DFT results

Cd2ZnTe3 (Cc), interstitial H by DD-RSH-CAM -> (+1/-1) transition level above the valence band 1.30 eV, (+1/-1) transition level below the conduction band 0.89 eV
α-BaHfP2O8 by r2SCAN with spin–orbit coupling -> hole-band spin splitting 0.00 meV, valence-band spin-splitting strength α_v 0.00 eV Å, conduction band spin-splitting energy 0.00 meV, conduction-band spin-splitting coefficient α 0.00 eV Å
BaGa5 (P6/mmm) by r2SCAN -> C11 62.3 GPa, C12 54.3 GPa, C13 21.7 GPa, C33 86.8 GPa, C44 14.8 GPa
ordered AgGaTe1.5Se0.5 (C2, No. 5), electron transport by HSE06 with spin–orbit coupling -> thermopower S with 1e+18 carriers/cm³ at 600 K -300 μV K⁻¹, thermopower S with 1e+19 carriers/cm³ at 600 K -131 μV K⁻¹, thermopower S with 1e+20 carriers/cm³ at 600 K -54 μV K⁻¹
lead(II) arsenate (P21/c, No. 14), temperature: 900, bands: hse06, carriers: electrons, doping: 19 by AMSET without the carriers' screening of phonons (r2SCAN's bands fitted to HSE06's, with spin-orbit coupling) -> S (AMSET, n_e = 10¹⁹ cm⁻³, T = 900 K) -598 μV K⁻¹, peak n-type thermoelectric power factor S²σ at 900 K from AMSET 2.0 μW/(cm K²), AMSET-calculated best-axis power factor (PF) at 900 K, maximized over electron concentration 3.4 μW/(cm K²), ratio of the maximum n-type power factor along the best axis to the worst-axis power factor at the same carrier concentration (AMSET, 900 K) 3.6, peak dimensionless figure of merit for electron carriers at 900 K with an assumed phonon thermal conductivity κ_ph 0.17
aluminum nitride, gallium-zinc pair (Ga_Al–Zn_Al) by r2SCAN -> binding energy (isolated defects minus complex) for Ga_Al^{0} + Zn_Al^{+1} ⇌ (Ga_Al-Zn_Al)^{+1} 0.03 eV, binding energy (isolated defects minus complex) for Ga_Al^{0} + Zn_Al^{0} ⇌ (Ga_Al-Zn_Al)^{0} 0.02 eV, binding energy (isolated defects minus complex) for Ga_Al^{0} + Zn_Al^{-1} ⇌ (Ga_Al-Zn_Al)^{-1} -0.02 eV
lithium hexafluorophosphate (R-3, No. 148), p-type conduction by r2SCAN with spin–orbit coupling (remark: The holes are so heavy that they may hop rather than move in bands, which the calculation assumes) -> peak τ-scaled power factor σS²/τ at 300 K 8.9 ×10¹⁰ W/(m K² s), peak τ-scaled power factor σS²/τ at 600 K 6.7 ×10¹⁰ W/(m K² s), peak τ-scaled power factor σS²/τ at 900 K 5.3 ×10¹⁰ W/(m K² s)
W2Sr3O9 (C2/c, No. 15), tungsten monovacancy (V_W) by HSE06 -> (0/-1) acceptor level above the valence band 1.60 eV, (0/-1) acceptor level below the conduction band 2.70 eV, (-1/-2) double acceptor level above the valence band 2.58 eV, (-1/-2) double acceptor level below the conduction band 1.71 eV, (-2/-6) transition level above the valence band 3.16 eV, (-2/-6) transition level below the conduction band 1.14 eV
RbAc2CuS4 (Cmcm) by r2SCAN+rVV10 -> rubidium electric field gradient (V_zz) -1.71 ×10²¹ V/m², rubidium electric field gradient (EFG) asymmetry parameter 0.50, Rb quadrupolar coupling constant C_Q (absolute value) 5.53 MHz, highest NQR transition frequency for Rb 2.88 MHz, copper electric field gradient (V_zz) -0.85 ×10²¹ V/m², copper electric field gradient (EFG) asymmetry parameter 0.47
scheelite hafnium germanate, substitutional terbium impurity at the hafnium site (Tb_Hf) by HSE06 (remark: 4f levels left out) -> (+1/-1) transition level above the valence band 0.76 eV, (+1/-1) transition level below the conduction band 5.48 eV
TiIn2NiO6 (R3, No. 146) by r2SCAN+U -> C11 315 GPa, C12 158 GPa, C13 114 GPa, C33 231 GPa, C44 72.1 GPa, C14 10.1 GPa
PdLaSbO6 (P-31c, No. 163) by r2SCAN -> E_above_hull 0.0 meV atom⁻¹, E_coh 4.98 eV/atom, theoretical density 6.19 g/cm³, DFT+SOC formation energy -1.906 eV/atom
MoZnMg2N4 (I-42m, No. 121) by r2SCAN (remark: signs depend on the cell's orientation) -> nonlinear optical coefficient d14 -11.4 pm/V
CdCu2GeSSe3 (Cm, No. 8) by PBEsol -> lowest q = 0 optical phonon frequency ν_opt (minus sign if imaginary) 47.41 cm^-1
Nb3GeC2 (P63/mmc, No. 194) by r2SCAN -> orbital-resolved DOS at E_F for Nb 4d (eV⁻¹ per Nb atom) 0.69, orbital-resolved DOS at E_F for Ge 4s (eV⁻¹ per Ge atom) 0.075, orbital-resolved DOS at E_F for Ge 4p (eV⁻¹ per Ge atom) 0.26, orbital-resolved DOS at E_F for C 2p (eV⁻¹ per C atom) 0.13
HfSiO4(101)/Sb(0001) interface by r2SCAN+rVV10 -> equilibrium interfacial distance d_0 2.73 Å
zircon-type ZrSiO4(100) deposited on rhombohedral Ba2NF(0001) by r2SCAN+rVV10 -> W_sep 1.06 J m-2, shortest interatomic distance across the interface 2.02 Å, dipole-induced potential shift at the interface 0.74 eV
ordered Hg0.5Zn0.5BeSSe (Cmm2, No. 35) by HISS -> CBM effective mass 0.21 m0
Ba2LaInS5 (Cmc21), at 600 K by r2SCAN+rVV10 -> cubic-to-harmonic force ratio in percent at classical thermal displacements 29, percent of heat-carrying phonon scattering due to four-phonon processes 17, percentage contribution of tunneling to thermal conductivity 29
CrTi5(PO4)6 (P1) by r2SCAN+U -> incompressibility 150 GPa
alpha-aluminum fluoride, substitutional magnesium impurity at the aluminum site (Mg_Al) by HSE06 (remark: further charges may be stable) -> ZPL (e⁻ capture at q = 0) 9.28 eV, Franck–Condon shift for electron capture at charge 0 2.74 eV, average vibrational quantum for electron capture by a centre of charge 0 62 meV, Huang–Rhys factor (lower bound) for electron capture in the 0 charge state 44.5, classical barrier height E_b for radiationless electron capture at defect charge 0 3.90 eV, luminescence peak if a centre of charge 0 captures an electron radiatively 6.54 eV
Sr2MgBiP (Cmc21) by r2SCAN+rVV10 -> C44 24.0 GPa, C55 30.4 GPa, C66 25.3 GPa
SrGeI4 (C2/m, No. 12) by HSE06 -> calculated bandgap 3.0 eV
dinickel silicide (P4/nmm, No. 129) by r2SCAN -> bare plasma frequency ω_pl 3.36 eV, r.m.s. Fermi speed 5.45 ×10⁵ m/s, product of resistivity and mean free path 25.5 ×10⁻¹⁶ Ω m², smallest principal plasma frequency 3.06 eV, plasma frequency along the direction where it is highest 3.50 eV, ρλ along the most favorable axis 22.9 ×10⁻¹⁶ Ω m² [expt.: Ni2Si (Pnma): plasma energy = 2.4 eV (optical)]
GeNbO4 (P-1, No. 2) by r2SCAN -> calculated smallest direct gap 2.18 eV
barium chromate (I41/amd, No. 141), (1 1 0) slab, 11.1 Å thick film by AM05 -> CBM depth below vacuum 3.9 eV
V2Bi4O11 (Cm, No. 8) by r2SCAN -> avg. Bader charge (Bi) 2.00 e, avg. Bader charge (V) 2.26 e, avg. Bader charge (O) -1.14 e
InAg4Y3S8 (R-3m, No. 166) by r2SCAN+rVV10 -> E_above_hull 43 meV atom⁻¹, E_coh 4.58 eV/atom, theoretical density 5.34 g/cm³
γ-magnesium orthogermanate, substitutional lithium impurity at the magnesium site (Li_Mg) by r2SCAN with HSE06 band edges (remark: further charges may be stable) -> ZPL (e⁻ capture at q = 0) 3.58 eV, Franck–Condon shift for electron capture at charge 0 1.23 eV, average vibrational quantum for electron capture by a centre of charge 0 64 meV, Huang–Rhys factor (lower bound) for electron capture in the 0 charge state 19.1, classical barrier height E_b for radiationless electron capture at defect charge 0 1.13 eV, luminescence peak if a centre of charge 0 captures an electron radiatively 2.36 eV
Ag2ZnAlSe4 (I-4) by r2SCAN+rVV10 -> zinc electric field gradient (V_zz) -0.21 ×10²¹ V/m², zinc electric field gradient (EFG) asymmetry parameter 0.00, Zn quadrupolar coupling constant C_Q (absolute value) 0.630 MHz, highest NQR transition frequency for Zn 0.189 MHz, aluminum electric field gradient (V_zz) 0.12 ×10²¹ V/m², aluminum electric field gradient (EFG) asymmetry parameter 0.00
Ga5PtHf (P4/mmm, No. 123) by r2SCAN -> Fermi-level density of states g(E_F) in the presence of SOC 0.36 per eV per atom
Al2V3C2N3 (R3m, No. 160), lattice fixed to that of V3Cr2C2N3 by N12 -> N(E) within ~0.2 eV of E_F 0.428 states/eV per atom